DFT results

Cu$_2$K$_3$RbP$_2$ (space group #6) / r2SCAN+rVV10 / E(VB) − E(VB−1): 0.24 eV
MgSe (magnesium selenide) (space group #136) / r2SCAN+D3(BJ) / lowest zone-center optical phonon frequency (negative if imaginary): 22.01 cm^-1 / mean long-wavelength refractive index: 2.020 / double refraction (n$_e$ − n$_o$): -0.003; vs observed: MgSe (phase not stated): refractive index = 2.42 (at 589 nm)
(0001)-oriented Sn$_2$MgSb$_2$ surface (space group #166) / r2SCAN+rVV10 / vacuum work function: 4.21 eV
CoMn$_2$Ti (space group #216) / r2SCAN / imaginary part of the dielectric constant due to interband transitions at 3 eV: 19 / imaginary part of the dielectric constant due to interband transitions at 5 eV: 9.0
Zn$_2$Pt$_4$La (space group #139), constrained to the LaNi$_4$Zn$_2$ lattice / HSE06 / calculated energy gap: 0.00 eV
MgZnSe2 (space group P-4m2), Fe on Mg's site / r2SCAN+rVV10 with HSE06 band edges / PL FWHM (300 K, electron capture, initial charge +1): 0.29 eV
BiFeSbO6 (space group P-3) / r2SCAN+U / 6s orbital population per Bi atom (occupied states): 1.5 / barycentre of the filled part of the Bi 6s band referenced to the valence band edge E$_v$: -8.73 eV / 6p orbital population per Bi atom (occupied states): 1.1 / barycentre of the filled part of the Bi 6p band referenced to the valence band edge E$_v$: -4.45 eV / 3d orbital population per Fe atom (occupied states): 5.6 / barycentre of the filled part of the Fe 3d band referenced to the valence band edge E$_v$: -5.74 eV
LaNiRuSn2 (space group I-4m2) / PBEsol (remark: without LO-TO splitting) / highest optical phonon frequency at Γ: 247 cm^-1
Cu$_2$YGe$_2$ (space group #129) / r2SCAN / real dielectric function ε$_1$(633 nm): 1.2 / dielectric loss factor ε″ at 633 nm wavelength: 19
In$_4$Pd$_4$Mg$_5$ (space group #87) / r2SCAN / position of the reflectivity dip: 560 nm / minimum reflectance of the dip: 62 %
orthorhombic barium titanate, Mn substitutional on Ti / r2SCAN with HSE06 band edges (remark: By its imaginary polar vibration the perfect crystal would distort at 0 K, and these numbers are for the undistorted form) / number of unpaired electrons in the +3 charge state: 2 / number of unpaired electrons in the +2 charge state: 1 / number of unpaired electrons in the +1 charge state: 2 / number of unpaired electrons in the 0 charge state: 3 / number of unpaired electrons in the -1 charge state: 4 / number of unpaired electrons in the -2 charge state: 5
TaV2Ga2 (space group C2/m) / r2SCAN / tantalum 5d density of states at the Fermi energy per eV per tantalum atom: 0.49 / vanadium 3d density of states at the Fermi energy per eV per vanadium atom: 0.85 / gallium 4s density of states at the Fermi energy per eV per gallium atom: 0.013 / gallium 4p density of states at the Fermi energy per eV per gallium atom: 0.11
MoGeSi (space group #123) / PBEsol / ρλ figure of merit for basal-plane transport: 56.25 10⁻¹⁶ Ω m² / ρ × λ parallel to the c axis: 34.36 10⁻¹⁶ Ω m² / polycrystalline Poisson's ratio ν (Hill average): 0.173 / isotropic aggregate V$_P$: 7.367 km/s / polycrystalline shear wave velocity: 4.631 km/s / elastic-constant Debye temperature T$_D$: 629.2 K
In3GaN4 (space group Cm), (11-1) surface, ending in InGaN2 over In2N2, from the bulk band edges / HSE06 / surface ionisation energy: 6.13 eV
SnMnAg$_2$Se$_4$ (space group #31) / r2SCAN+rVV10 / 5p orbital population per Sn atom (occupied states): 2.0 / 4p orbital population per Se atom (occupied states): 4.8 / barycentre of the filled part of the Se 4p band referenced to the valence band edge E$_v$: -2.96 eV
Pt$_2$Ta, (001)-oriented film, thickness ≈ 8 Å, indexed as {11-20} in the underlying hexagonal cell, Al substituted for the outermost Ta / HSE06 / calculated energy gap: 0.00 eV